Computed values

Task: estimate the r2SCAN result for La2NCl3 (Ibam).
Answer: formation energy -2.6 eV atom⁻¹

Q: What does RPA@r²SCAN give for Cu4HF3 (Pm-3m, #221)?
A: The formation energy is -0.6 eV atom⁻¹.

Task: estimate the r²SCAN+U result for CrV3O7 (P-1, #2).
Answer: formation energy -2.5 eV atom⁻¹

Task: estimate the r2SCAN result for Na2Tm2US6 (C2/m, #12).
Answer: formation energy -2.0 eV atom⁻¹

Task: estimate the BEEF-vdW result for Zn2TiGeO6 (R3, #146).
Answer: formation energy -2.0 eV atom⁻¹

Q: What does r²SCAN+rVV10 give for Li2MgZrTe4 (P2/m, #10)?
A: The formation energy is -1.1 eV atom⁻¹.

Q: What does r2SCAN give for YScIn2 (Cmmm)?
A: The formation energy is -0.6 eV atom⁻¹.

Task: estimate the r²SCAN+U result for Na4MnO4 (Cmcm, #63).
Answer: formation energy -1.6 eV atom⁻¹

Q: What does r²SCAN+SOC give for SrRu2Ge2 (Fddd)?
A: The formation energy is -0.6 eV atom⁻¹.

Q: What does SCAN+rVV10 give for YScCuAg (P4mm, #99) (remark: doubtful: it includes the strain energy of another functional's geometry)?
A: The formation energy is -0.4 eV atom⁻¹.

Q: What does r2SCAN give for YNiPtGa (P63mc, #186)?
A: The formation energy is -0.8 eV atom⁻¹.

Task: estimate the PBEsol result for TiSn3S7Se (R3m, #160).
Answer: formation energy -0.6 eV atom⁻¹

Task: estimate the r2SCAN result for MgPtAl3 (Pnma, #62).
Answer: formation energy -0.6 eV atom⁻¹

Q: What does r2SCAN give for Na3NpS4 (P2/c, #13)?
A: The formation energy is -1.5 eV atom⁻¹.

Task: estimate the r2SCAN result for BaIn2O4 (P21/c, #14).
Answer: formation energy -2.2 eV atom⁻¹

Task: estimate the r2SCAN result for Ba35HgO36 (P3m1).
Answer: formation energy -2.7 eV atom⁻¹

Task: estimate the PBEsol result for Au8CuAgIn2 (Pmma, #51) (superlattice, 2/2 stacking).
Answer: formation energy -0.1 eV atom⁻¹

Task: estimate the r2SCAN result for SrHg3Ga (I4mm).
Answer: formation energy -0.4 eV atom⁻¹

Q: What does r²SCAN+U give for CoMnO2(BO3) (P-1, #2)?
A: The formation energy is -1.8 eV atom⁻¹.

Q: What does r2SCAN give for BaSr5As3 (R-3, #148)?
A: The formation energy is -1.1 eV atom⁻¹.

Q: What does r2SCAN give for V2MoFe (P4/mmm)?
A: The formation energy is -0.1 eV atom⁻¹.

Q: What does r2SCAN give for Sc2Pt11AuIn2 (I4/mmm, #139)?
A: The formation energy is -0.8 eV atom⁻¹.

Task: estimate the r2SCAN result for Pb3SnS3Se (R3m, #160).
Answer: formation energy -0.6 eV atom⁻¹

Task: estimate the PBEsol result for Fe3PtPdNi7 (Fmmm, #69).
Answer: formation energy -0.1 eV atom⁻¹

Q: What does PBEsol give for TaW2B (Cmcm, #63)?
A: The formation energy is -0.4 eV atom⁻¹.

Q: What does r2SCAN give for Fr2SiF6 (Fm-3m, #225)?
A: The formation energy is -3.4 eV atom⁻¹.

Q: What does r2SCAN give for V12MoAu3 (Pmmm, #47)?
A: The formation energy is -0.1 eV atom⁻¹.

Q: What does rVV10 give for rock salt sodium hydride?
A: The formation energy is -0.3 eV atom⁻¹.
In the lab, it shows a formation enthalpy of -56.28 kJ/mol (298 K).

Q: What does r²SCAN+rVV10 give for Cs2Pt3Se4 (Fmmm, #69)?
A: The formation energy is -0.8 eV atom⁻¹.

Task: estimate the r2SCAN result for YW4B (I-4m2, #119).
Answer: formation energy -0.1 eV atom⁻¹

Q: What does RPA@r²SCAN give for CaNi3 (R-3m, #166) (remark: doubtful: it includes the strain energy of another functional's geometry)?
A: The formation energy is 0.0 eV atom⁻¹.

Q: What does r2SCAN give for Ti4C3P (P63/mmc)?
A: The formation energy is -1.1 eV atom⁻¹.